Simulation summary

r2SCAN run on trigonal Au6AgCa2 (space group P-3m1, no. 164) finished: nearest-neighbour Ag–Au distance = 2.72 Å, nearest-neighbour Ca–Au distance = 3.12 Å
r2SCAN run on tetragonal W5V2Ti (space group I4/mmm, no. 139) finished: unscreened intraband plasma energy = 7.05 eV, −ε_1/ε_2 at 633 nm = 0.05, solar-weighted absorptance of an optically thick sample = 35 %, luminous transmittance T_lum for a 10 nm thin film = 18 %, width of the energy range where the principal components of Re ε differ in sign = 0.00 eV, absorptive part ε_2 of the interband dielectric function averaged from 800 to 2500 nm = 28
r2SCAN+rVV10 shifted to the HSE06 gap run on rhombohedral PbNaSI (space group R3m, no. 160) finished: n(0) = 2.46, electronic part of the relative permittivity (ε_el) = 6.04, index of refraction n for 589 nm light = 2.65, long-wavelength refractive-index anisotropy = 0.040, birefringence at 589 nm = 0.060, Abbe's number = 9.6
r2SCAN run on monoclinic Mg3Rb2F8 (space group C2/m, no. 12) finished: calculated VBM–CBM gap = 7.02 eV
r2SCAN+rVV10 with HSE06 band edges run on monoclinic BiSbTe3 (space group P2/m, no. 10), tellurium self-interstitial, in the growth limit that most favours this defect finished: formation energy at the VBM for charge state +4 = 1.47 eV, formation energy at the VBM for charge state +3 = 1.72 eV, formation energy at the VBM for charge state +2 = 2.16 eV, formation energy at the VBM for charge state +1 = 1.95 eV, formation energy at the VBM for charge state 0 = 1.80 eV, formation energy at the VBM for charge state -1 = 2.75 eV
r2SCAN run on cubic Ga7Sr8 (space group P213, no. 198) finished: average QTAIM atomic volume of Sr = 24.9 Å3, average QTAIM atomic volume of Ga = 39.9 Å3
r2SCAN run on monoclinic InCo2La6 (space group C2/m, no. 12) finished: magnitude of e²qQ/h at the In site = 49.2 MHz, highest In NQR frequency = 8.02 MHz
r2SCAN run on monoclinic ZrCu2O3 (space group Cm, no. 8) finished: density = 5.30 g/cm³, formation energy with respect to competing phases = 118 meV per atom, cohesive energy = 5.68 eV atom⁻¹
r2SCAN run on Sc4Ir2PtZn (space group R-3m) finished: bulk modulus B = 145 GPa
PBEsol+DMFT run on tetragonal Zn3Cd2Rh (space group P4/mmm, no. 123) finished: largest persistent d-electron local moment in the paramagnet = 0.077 μ_B, highest instantaneous on-site magnetic moment of the d electrons = 1.023 μ_B, m*/m_band = 1.065
r2SCAN+U run on K3PaNp2O9 (space group C2) finished: E above hull = 24 meV per atom, density = 6.65 g/cm³
r2SCAN+rVV10 run on tetragonal Ta2S (space group P4/ncc, no. 130) finished: density = 12.01 g/cm³, formation energy with respect to competing phases = 78 meV per atom, cohesive energy = 7.25 eV atom⁻¹, electronic density of states at the Fermi level N(E_F) = 0.64 per eV per atom
r2SCAN run on cubic Cs2CdFeC6N6 (space group Fm-3m, no. 225) finished: EFG asymmetry parameter η at the N site = 0.00, magnitude of e²qQ/h at the N site = 2.74 MHz, highest N NQR frequency = 2.05 MHz
r2SCAN with HSE06 band edges run on perovskite GaYO3 (space group Pnma, no. 62), chlorine atom occupying an oxygen lattice site, position 8d, fractional coordinates 0.2, 0.55, 0.7, growth limit with the lowest E_form for this defect (remark: further charges may be stable) finished: ΔH_f (E_F = E_VBM + E_g/2) = 2.36 eV
r2SCAN+D4 with independent particles and HSE06's gap run on rhombohedral SbSiTe3 (space group R-3, no. 148) finished: variation of the optical absorption onset with polarisation = 0.20 eV, theoretical maximum solar cell efficiency for a film 500 nm thick = 25.4 %, independent-particle electronic dielectric constant = 15.90, optical absorption coefficient α at 589 nm = 35.99 per μm
r2SCAN+U run on triclinic SnFeMg14Si8O32 (space group P-1, no. 2) finished: bulk modulus B = 128 GPa
r2SCAN run on tetragonal IrMg2 (space group I4/mmm, no. 139) finished: net magnetic moment μ = 0.00 μ_B/atom
r2SCAN+rVV10 run on monoclinic Ti2TeSe6 (space group C2/m, no. 12), for T = 300 K finished: wavenumber below which vibrational modes carry 50% of the heat current = 29 cm-1, wavenumber below which vibrational modes carry 90% of the heat current = 83 cm-1
r2SCAN run on SrMg3Pd2 (space group P6/mmm) finished: ratio of bulk to shear moduli (K/G) = 2.38, P-wave velocity V_P = 4.37 km/s, shear wave velocity = 2.27 km/s, average sound velocity = 2.54 km/s, Debye temperature θ_D = 270 K, κ_L,min = 0.63 W/(m K)
PBEsol run on MnAlB (space group C2/m) finished: electronic DOS in a window of about ±0.4 eV centered on the Fermi energy = 0.334 states/eV per atom
r2SCAN+U run on trigonal NpFeTlO6 (space group P-31c, no. 163) finished: average QTAIM atomic volume of Tl = 15.9 Å3, average QTAIM atomic volume of Fe = 7.7 Å3, average QTAIM atomic volume of Np = 14.0 Å3, average QTAIM atomic volume of O = 13.4 Å3
r2SCAN+D3(BJ) run on trigonal ZrCuF6 (space group P-3, no. 147) finished: net magnetic moment μ = 0.12 μ_B/atom
r2SCAN run on tetragonal In5CuSr (space group P4/mmm, no. 123) finished: real relative permittivity (n² − k²) at 633 nm = -23, imaginary part of the relative permittivity at 633 nm = 21
HSE12s run on tetragonal HfYGe (space group P4/nmm, no. 129), neutral hafnium vacancy, 24-atom supercell finished: electronic DOS in a window of about ±0.4 eV centered on the Fermi energy = 0.646 states/eV per atom